r²SCAN+D3(BJ) run on monoclinic Lu₄N₂S₂Se [C2/m] finished: unit cell volume (18 atoms) = 360.4 Å³
r2SCAN run on hexagonal Co₃Hf₂Mo [P6₃/mmc] finished: unit cell volume (12 atoms) = 177.0 Å³
MACE-MPA-0 (machine-learned potential) run on tetragonal CdGeRb₂S₄ [I-4] finished: cell volume (Z = 2) = 468.8 Å³
r2SCAN run on hexagonal As₄LaPd₆ [P-6m2] finished: unit cell volume (11 atoms) = 190.6 Å³
AM05 run on tetragonal CdCu₂O₄Zn [P4/mmm] finished: unit cell volume = 83.22 Å³, number of formula units Z = 1
r2SCAN run on hexagonal COsRe₂ [P-6m2] finished: volume of the unit cell (Z = 1) = 48.64 Å³
PBEsol run on rhombohedral N₂ScTi [R-3m] finished: volume of the conventional unit cell (hexagonal axes, Z = 3) = 121.0 Å³, volume per atom = 10.08 Å³
HSE06 run on rhombohedral Ca₄Ga₆O₁₄ [R3m] finished: volume of the unit cell (hexagonal axes) = 1126 Å³, number of atoms in the cell = 72